{"compound": "Rb3AgPu2O9", "space_group": "P-3m1", "method": "r2SCAN", "electron effective mass m* [m_e]": 4.40}
{"compound": "chromium molybdenum oxide CrMoO4", "space_group": "I4_1md", "method": "r2SCAN+U", "convex hull distance ΔE_hull [meV/atom]": 0.0, "crystal density [g/cm³]": 5.53}
{"compound": "CuAu2In intermetallic", "space_group": "P4/mmm", "method": "PBEsol", "remark": "without LO-TO splitting", "maximum zone-center phonon frequency (no LO-TO splitting) [1/cm]": 162}
{"compound": "strontium manganese diphosphate", "space_group": "P2_1/c", "method": "r2SCAN+U", "second-order elastic constant C11 [GPa]": 126, "second-order elastic constant C12 [GPa]": 53.0, "second-order elastic constant C13 [GPa]": 42.4, "second-order elastic constant C22 [GPa]": 132, "second-order elastic constant C23 [GPa]": 36.8, "second-order elastic constant C33 [GPa]": 99.4}
{"compound": "NiRuCl6", "space_group": "C2", "method": "r2SCAN+U+rVV10", "compression modulus [GPa]": 22}
{"compound": "sodium platinum oxide Na2PtO3", "space_group": "Fddd", "system": "free carriers (electrons)", "method": "r2SCAN + SOC", "maximum power factor per unit relaxation time (PF/τ) at 300 K [×10¹⁰ W/(m K² s)]": 11, "maximum power factor per unit relaxation time (PF/τ) at 600 K [×10¹⁰ W/(m K² s)]": 20, "maximum power factor per unit relaxation time (PF/τ) at 900 K [×10¹⁰ W/(m K² s)]": 22}
{"compound": "La3Sc7Pt4 intermetallic", "space_group": "C2/m", "method": "r2SCAN", "La 5d orbital occupancy per atom": 2.5, "mean energy of the filled lanthanum 5d states measured from the Fermi level [eV]": -1.64, "La 4f orbital occupancy per atom": 0.1, "mean energy of the filled lanthanum 4f states measured from the Fermi level [eV]": -1.64, "Sc 3d orbital occupancy per atom": 1.8, "mean energy of the filled scandium 3d states measured from the Fermi level [eV]": -1.57}
{"compound": "cesium lithium magnesium telluride CsLiMgTe2", "space_group": "C2/m", "method": "HSE06", "lowest optical-branch frequency at the BZ center (negative for an imaginary mode) [1/cm]": 33.92}
{"compound": "Pm-3m SrTiO3(100) on F-43m CuI(100)", "method": "r2SCAN+rVV10 with HSE06 band edges", "valence band offset ΔE_v (positive if lower in CuI) [eV]": -1.50, "conduction band offset ΔE_c (positive if lower in CuI) [eV]": -0.724}
{"compound": "RbSnInBr4Cl2", "space_group": "C2", "system": "-2.4% biaxial strain in the (001) plane, other dimensions held", "method": "r2SCAN", "strain energy E_s [meV/atom]": 5.694, "⟨σ_∥⟩ (tension positive) [GPa]": -1.064}
{"compound": "gallium aluminum selenide GaAlSe3", "space_group": "Cmc2_1", "method": "HSE06", "calculated electronic band gap of a single layer [eV]": 2.90}
{"compound": "calcium metastannate", "space_group": "R-3", "system": "at 300 K", "method": "r2SCAN", "lattice thermal conductivity along the a axis within a single 100 nm grain [W/(m·K)]": 7.6, "b-axis κ_ph within one 100 nm crystallite [W/(m·K)]": 7.6, "lattice thermal conductivity along the c axis within a single 100 nm grain [W/(m·K)]": 5.2}
{"compound": "NaMg2(SO3)2(OH)·H2O", "space_group": "P-1", "method": "r2SCAN+rVV10 and r2SCAN", "frequency ω of the strongest infrared-active mode [1/cm]": 3385, "I_IR of the strongest band [km/mol]": 1855, "total intensity of the IR-active modes [km/mol]": 10559, "highest longitudinal-optic (LO) polar mode frequency [1/cm]": 3672}
{"compound": "calcium nickel niobium oxide Ca2NiNbO6", "space_group": "P2_1/m", "method": "r2SCAN", "net magnetization [Bohr magnetons per atom]": 0.0}
{"compound": "SrGeO4H2", "space_group": "I-42d", "method": "r2SCAN", "remark": "has imaginary modes", "largest imaginary phonon frequency [1/cm]": -832, "highest phonon frequency ω_max [1/cm]": 1422, "frequency of the uppermost LO branch as q → 0 [1/cm]": 1418}
{"compound": "LiSr2US5", "space_group": "Cmc21", "method": "r2SCAN shifted to the HSE06 gap", "zero-frequency electronic refractive index": 2.33, "ion-clamped dielectric constant": 5.44, "index of refraction at 589 nm": 2.53, "static electronic birefringence": 0.223, "birefringence Δn at 589 nm": 0.295, "direct absorption onset at α = 1 μm⁻¹ [eV]": 2.34}